ZrMo3S5Te3 (space group P3m1); r2SCAN+D3(BJ); unit cell volume 254.0 Å³; number of formula units Z 1
TiV3C3 (space group R3m); CHGNet 0.3.0 (machine-learned potential); unit cell volume (hexagonal axes) 216.0 Å³; number of atoms in the cell 21; volume per atom 10.29 Å³
monoclinic Sr2(O2)F2 (space group No. 12); HSE06+D3; unit cell volume 183.8 Å³; number of formula units Z 2
N3Cl (space group Cmc21); r2SCAN+D3(BJ) (remark: doubtful); unit cell volume (16 atoms) 271.4 Å³
TiCrAlC (space group P-3m1); GGA-PBE; unit cell volume 99.68 Å³; number of atoms in the cell 8
Co2GeSi (space group P21); GGA-PBE; unit cell volume (8 atoms) 93.23 Å³
monoclinic GaNbS2Se2 (space group No. 6); PET-OMAD-S+D3(BJ) (machine-learned potential); unit cell volume 116.8 Å³; number of formula units Z 1
NaScS2 (space group R-3m); GGA-PBEsol; unit cell volume (hexagonal axes, Z = 3) 235.8 Å³
WMoO4 (space group Cmmm); GGA-PBE; unit cell volume 134.2 Å³; number of formula units Z 2; volume per atom 11.18 Å³
orthorhombic ScSe3 (space group No. 63); r2SCAN+D3(BJ); unit cell volume (16 atoms) 335.4 Å³; volume per atom 20.96 Å³
Zn3Mg3Se5Te (space group P3m1); GGA-PBEsol; unit cell volume 302.1 Å³; number of atoms in the cell 12; volume per atom 25.17 Å³
monoclinic PtCoNi2Si4 (space group No. 6); MACE-MPA-0 (machine-learned potential); unit cell volume (8 atoms) 102.4 Å³
cubic Au3Sn (space group No. 225); r²SCAN; unit cell volume 309.5 Å³; number of formula units Z 4; volume per atom 19.34 Å³
tetragonal Ta2Ru5Co (space group No. 123); GGA-PBEsol; unit cell volume 111.2 Å³; number of atoms in the cell 8
β-Ge3N4 (space group P63/m); r²SCAN; unit cell volume (Z = 2) 172.6 Å³
monoclinic WMo3N4 (space group No. 10); PET-MAD-S 1.6 (machine-learned potential); unit cell volume 79.87 Å³; number of formula units Z 1; volume per atom 9.984 Å³